Calculated properties

crystal  space group  functional  result
LaCu2Ag3  P6/mmm  BLYP  conventional cell volume 124.9 Å³; number of formula units Z 1; volume per atom 20.82 Å³
Ba2ZrTiO6  Fm-3m  PET-OMat-S+D3(BJ) (machine-learned potential)  unit cell volume 553.6 Å³; number of formula units Z 4
TaFe2Rh  P4/mmm  r²SCAN  cell volume 219.2 Å³; number of atoms in the cell 16; volume per atom 13.70 Å³
Mg14FeGa  Amm2  r²SCAN  cell volume (32 atoms) 675.2 Å³
ordered In0.25Ga0.5Al0.25As  P-4m2  r²SCAN  unit-cell volume (8 atoms) 193.3 Å³; volume per atom 24.16 Å³
GaF3·2H2O  C2/m  r2SCAN+rVV10  unit cell volume 177.2 Å³; number of formula units Z 2
Zr8O15H2  Pmm2  r²SCAN  cell volume 271.5 Å³; number of atoms in the cell 25; volume per atom 10.86 Å³
Hf4ZrNbC2N4  Amm2  PET-OMAD-S (machine-learned potential)  unit-cell volume (24 atoms) 277.7 Å³; volume per atom 11.57 Å³
CsCdSb  P4/nmm  WC  volume of the unit cell (6 atoms) 212.2 Å³; volume per atom 35.36 Å³
Mo2TeS3  Cm  CHGNet 0.3.0+D3(BJ) (machine-learned potential)  volume of the unit cell (24 atoms) 444.6 Å³
zincblende GeC  -  r2SCAN+rVV10  cell volume V 94.80 Å³; number of atoms in the cell 8
LiMgPdSb  F-43m  GGA-PBEsol  conventional cell volume (Z = 4) 271.0 Å³; volume per atom 16.94 Å³
NiWMoAl  F-43m  LDA  conventional cell volume (Z = 4) 220.1 Å³
LaZn  Pm-3m  vdW-DF  cell volume (Z = 1) 54.95 Å³; volume per atom 27.47 Å³
body-centered cubic Sr  -  optB88-vdW  volume of the conventional unit cell (2 atoms) 103.0 Å³; volume per atom 51.51 Å³
In2ZrI4Cl2  C2/m  r2SCAN+rVV10  cell volume (18 atoms) 628.2 Å³